DFT results

crystal & space group & method & remark & ΔH$_{f}$ [eV per atom] \\
\hline
Rb$_{3}$V$_{5}$O$_{14}$ & P31m, trigonal & r²SCAN & - & -2.5 \\
Co$_{5}$Pt$_{4}$ & Fm-3m, cubic & r²SCAN & - & 0.0 \\
Lu$_{4}$SnC$_{2}$Sb & P-6m2, hexagonal & HSE06 & - & -0.7 \\
PbCd$_{4}$S$_{5}$ & I4/mmm, tetragonal & HSE06 & doubtful: it includes the strain energy of another functional's geometry & -0.6 \\
Ca2ScSbO6 & Fm-3m & revTPSS & - & -2.7 \\
AgSnBr$_{3}$ & R3c, rhombohedral & r²SCAN+rVV10 & - & -0.6 \\
Cs2ThBr3Cl2I & Fmm2 & r²SCAN & - & -2.2 \\
Ga7S10 & R32 & r²SCAN & - & -0.8 \\
La$_{3}$Co$_{4}$ & Immm, orthorhombic & r²SCAN & - & 0.0 \\
HfPtNiIn & F-43m, cubic & PBEsol & - & -0.6 \\
ScZnGaGe & Pmmm & r²SCAN & - & -0.4 \\
RbAlBiH & R3m, rhombohedral & PBEsol & - & -0.2 \\
InAlBP3 & Pmn21 & r²SCAN+SOC & doubtful: it includes the strain energy of another functional's geometry & -0.3 \\
K$_{4}$BiNp$_{3}$S$_{8}$ & R-3m, rhombohedral & r²SCAN+rVV10 & - & -1.7 \\
W$_{2}$Cr & I4/mmm, tetragonal & r²SCAN & - & 0.1 \\
SrAg$_{2}$SiSe$_{2}$S$_{2}$ & C2, monoclinic & r²SCAN & - & -0.9 \\
BaMgAu2Zn2 & P-3m1 & r²SCAN & - & -0.6 \\
SnAsTe$_{3}$ & P2$_{1}$/m, monoclinic & r²SCAN & - & -0.1 \\
Na$_{3}$CrBr$_{6}$ & P-31c, trigonal & r²SCAN & - & -1.6 \\
Ag$_{3}$SbSe$_{3}$ & R3c, rhombohedral & r²SCAN & - & -0.2 \\
Pb$_{2}$NbO$_{2}$(SeO$_{3}$)$_{2}$Cl & P2$_{1}$, monoclinic & rVV10 & - & -1.6 \\
CdGaSbS & R3m, rhombohedral & r²SCAN+rVV10 & - & -0.5 \\
Mg$_{2}$BC$_{2}$ & I4/mmm, tetragonal & r²SCAN & - & 0.1 \\
GeGaSbSe & P3m1, trigonal & LDA & doubtful: it relaxed to a cell whose proportions differ from the given one's by over 8% & -0.2 \\